Computed values

CsRbAs2F8 (C2)
functional: LDA
mixing energy relative to CsAsF4 and RbAsF4 in the C2 structure: 0.007 meV atom⁻¹